{"formula": "wurtzite gallium mononitride", "sg": "No. 186", "case": "under biaxial strain of -1% in the (0001) plane", "xc": "DFT-PBEsol", "remark": "doubtful", "strain perpendicular to the (0001) plane [%]": 0.513}
{"formula": "PtS₂ (platinum disulphide)", "sg": "No. 164", "case": "under biaxial strain of -0.8% in the (0001) plane", "xc": "PBE+D3(BJ)", "remark": "doubtful", "strain perpendicular to the (0001) plane [%]": 1.469}
{"formula": "TiSi2C3", "sg": "P3m1", "case": "+1.5% biaxial strain in the (0001) plane", "xc": "DFT-PBEsol", "strain perpendicular to the (0001) plane [%]": -0.663}
{"formula": "Al₂BP₃", "sg": "No. 156", "case": "under biaxial strain of -2.4% in the (0001) plane", "xc": "DFT-PBEsol", "strain perpendicular to the (0001) plane [%]": 1.106}
{"formula": "C (carbon)", "sg": "No. 166", "case": "under biaxial strain of +2.4% in the (0001) plane", "xc": "rev-vdW-DF2", "strain perpendicular to the (0001) plane [%]": 0.649}
{"formula": "SnSi₃ (tin silicide)", "sg": "No. 156", "case": "under biaxial strain of -2.4% in the (0001) plane", "xc": "DFT-r2SCAN", "strain perpendicular to the (0001) plane [%]": 0.847}
{"formula": "calcite CaCO3", "sg": "R-3c", "case": "+1.6% biaxial strain in the (0001) plane", "xc": "DFT-PBEsol", "strain perpendicular to the (0001) plane [%]": -2.201}
{"formula": "InAlN₂ (indium aluminum nitride)", "sg": "No. 156", "case": "under biaxial strain of -0.8% in the (0001) plane", "xc": "DFT-PBEsol", "strain perpendicular to the (0001) plane [%]": 0.459}
{"formula": "δ′-niobium(III) nitride", "case": "under biaxial strain of +2% in the (0001) plane", "xc": "DFT-PBEsol", "strain perpendicular to the (0001) plane [%]": -1.080}
{"formula": "NiAs-type SnPt", "case": "under biaxial strain of -2.4% in the (0001) plane", "xc": "DFT-PBEsol", "strain perpendicular to the (0001) plane [%]": 1.637}